DFT results

When C54 TiGe2 (Fddd) (+1% uniaxial strain along [100]) is calculated with PBEsol+DMFT, the Sommerfeld coefficient γ is 2.751 mJ/(mol K²).
We ran PBEsol+DMFT on Rh2W (Cmcm) and found that its Sommerfeld coefficient γ is 4.602 mJ/(mol K²).
When the (110) surface of TaCoAl2 (P4/mmm) (10.0 Å film) is calculated with PBEsol+DMFT, the Sommerfeld coefficient γ is 12.272 mJ/(mol K²).
We ran PBEsol+DMFT on RhB2 (Pmmn) and found that its Sommerfeld coefficient γ is 3.705 mJ/(mol K²).
We ran PBEsol+DMFT on TiOsFeAl (F-43m) (+3.6% biaxial strain in the (001) plane, other dimensions held) and found that its Sommerfeld coefficient γ is 16.248 mJ/(mol K²).
We ran PBEsol+DMFT on Ir5Ni2 (I4/mmm) (at 2 GPa) and found that its Sommerfeld coefficient γ is 22.036 mJ/(mol K²).
We ran PBEsol+DMFT on In2NiCo2 (R3m) and found that its Sommerfeld coefficient γ is 102.75 mJ/(mol K²).
We ran PBEsol+DMFT on C15 Co2Zr and found that its Sommerfeld coefficient γ is 13.233 mJ/(mol K²).
We ran PBEsol+DMFT on IrFe4Ti (F-43m) (+1.2% uniaxial strain along [001]) and found that its Sommerfeld coefficient γ is 114.84 mJ/(mol K²).
We ran PBEsol+DMFT on Ca2Co3Cu (R-3m) (on the lattice of Ca2Co3Au) and found that its Sommerfeld coefficient γ is 177.72 mJ/(mol K²).
When NiTaTi2 (P4/mmm) is calculated with PBEsol+DMFT, the Sommerfeld coefficient γ is 8.020 mJ/(mol K²).
We ran PBEsol+DMFT on Al4CuCoTi4 (Amm2) and found that its Sommerfeld coefficient γ is 23.17 mJ/(mol K²).
We ran PBEsol+DMFT on GaZnTi2 (P4/mmm) and found that its Sommerfeld coefficient γ is 13.116 mJ/(mol K²).
When Al6PdCo5 (Cmmm) is calculated with PBEsol+DMFT, the Sommerfeld coefficient γ is 31.69 mJ/(mol K²).
We ran PBEsol+DMFT on Ti2Cl3Br3 (Amm2) and found that its Sommerfeld coefficient γ is 34.384 mJ/(mol K²).
Experimentally, Fe2B (I4/mcm) has a Sommerfeld coefficient of 10.641 mJ/(mol K²). When Fe2B (I4/mcm) is calculated with PBEsol+DMFT, the Sommerfeld coefficient γ is 35.40 mJ/(mol K²).